Computed values

## Ni3Ti(PO4)4 in Pm
r²SCAN+U results
shortest P–O bond length: 1.50 Å
shortest Ni–O bond length: 1.89 Å
shortest Ti–O bond length: 1.89 Å

## ZnMn$_2$Te$_4$ in Fd$\bar{3}$m, #227
hybrid DFT (HSE06) results
theoretical band gap in one spin channel: 0.76 eV

## Sr3In2O5F2 in I4/mmm
DFT (r2SCAN) results
remark: has imaginary modes; without LO-TO splitting
highest Γ-point phonon frequency: 710 cm^-1

## Ca$_3$Mg$_6$BiSb$_2$As$_3$ in P31m, #157
TPSS results
remark: doubtful: it includes the strain energy of another functional's geometry
ΔH$_f$: -0.83 eV per atom

## Co$_3$Ru in P$\bar{6}$m2, #187
DFT (r2SCAN) results
real part of the dielectric function at 633 nm: -18
Im(ε) at 633 nm: 42

## LaMgAuSn in F$\bar{4}$3m, #216
DFT (r2SCAN) results
L* value: 83
CIELAB a*: -2
b* coordinate in CIELAB colour space: 7
C* (CIELAB color): 7

## Zr$_2$TaIr$_3$ in Immm, #71
DFT (r2SCAN) results
modulus of the tantalum nuclear quadrupole coupling e²Qq/h: 842 MHz
highest Ta NQR frequency: 179 MHz

## AlGeSe in R$\bar{3}$m, #166
r²SCAN+rVV10 results
ΔH$_f$: -0.58 eV per atom